Simulation summary

Formula; Symmetry; Method; Remark; Result
Ba2ZnPuS5; Cmc2_1; r2SCAN+rVV10 shifted to the HSE06 gap; -; "real part of the refractive index for E ∥ a at 589 nm 2.69; b-axis refractive index at 589 nm 2.57; refractive index along the c axis at 589 nm 2.44"
Pb3BeN2O; P4/mmm; BLYP; -; ΔE_f -0.11 eV atom⁻¹
trigonal Cs2PtC2(10-10) deposited on anosovite-type Ta3N5(001), coincidence cell 2; -; r2SCAN+rVV10; -; "interfacial work of separation 0.811 J/m2; shortest distance across the interface 2.81 Å; interface dipole -2.91 eV"
C2/m Nb2Se(001) on Cmcm Al2TiO5(011); -; r2SCAN+rVV10 with HSE06 band edges; this method failed a lab check: a barrier's change between two metals on one substrate; "Schottky barrier to the conduction band 0.58 eV; Schottky barrier to the valence band 4.14 eV"
PdNi5; P-6m2; EAM (force field); -; bulk modulus B 150 GPa
P4/nmm LaCuOS(102) on P-4m2 InGaP2(100) [zincblende (110)]; -; r2SCAN+rVV10; -; "interfacial work of separation 0.951 J/m2; shortest distance across the interface 2.20 Å; interface dipole -0.938 eV"
CrPt9Al2; P4/mmm; r2SCAN + SOC; -; orbital moment per Cr atom (M ∥ c) 0.101 μ_B
Ba3SeO6; R-3; r²SCAN; -; "self-trapped electron level depth 2.24 eV; electron self-trapping energy 0.84 eV"